At the DFT (r2SCAN) level, Mg2LiAg (space group Fm-3m) shows a unit cell volume (Z = 4) of 293.0 Å³. According to DFT (PBEsol), TaWGe (space group P4/nmm) has a cell volume V of 96.92 Å³ and a number of atoms in the cell of 6. According to SevenNet-0 (machine-learned potential), HfNb4Mo (space group Amm2) has a volume of the unit cell of 219.5 Å³ and a number of atoms in the cell of 12. At the r2SCAN+U level, Gd2Cu(SO4)2(TeO3)2 (space group P-1) shows a unit cell volume of 286.7 Å³ and a number of formula units Z of 1. According to DFT (PBE), LiSc2Ga2 (space group P4/mbm) has a volume of the conventional unit cell (10 atoms) of 194.6 Å³ and a volume per atom of 19.46 Å³. According to PET-OMat-S (machine-learned potential), InNi3Sn3 (space group Cm) has a unit cell volume (Z = 2) of 254.0 Å³. At the DFT (PBEsol) level, BaMgAg2Te2F2 (space group P4mm) shows a volume of the unit cell (8 atoms) of 169.5 Å³. At the DFT (r2SCAN) level, wurtzite-derived Zn3WN4 shows a unit-cell volume (Z = 2) of 194.9 Å³ and a volume per atom of 12.18 Å³. At the SevenNet-l3i5 (machine-learned potential) level, CaIrO3 (space group Cmcm) shows a unit cell volume (20 atoms) of 233.4 Å³. At the HISS level, V2RhPd (space group P4/mmm) shows a cell volume V of 53.53 Å³, a number of formula units Z of 1 and a volume per atom of 13.38 Å³. According to DFT (PBEsol), Ba2CaS3 (space group Immm) has a unit cell volume of 343.5 Å³ and a number of formula units Z of 2. According to DFT (r2SCAN), gamma-CsPbI3 (space group Pnma) has a volume of the conventional unit cell (20 atoms) of 976.8 Å³. At the DFT (r2SCAN) level, GdTiO3Cl (space group C2/m) shows a cell volume V (24 atoms) of 366.2 Å³ and a volume per atom of 15.26 Å³. At the r2SCANh level, CdSnGeP2Cl2 (space group P3m1) shows a unit cell volume (7 atoms) of 182.1 Å³. According to DFT (r2SCAN), Nb5Pd (space group Cmmm) has a unit cell volume (Z = 2) of 209.0 Å³. At the hybrid DFT (HSE06) level, Cu2SiO3 (space group Cmc21) shows a unit cell volume (Z = 4) of 303.6 Å³.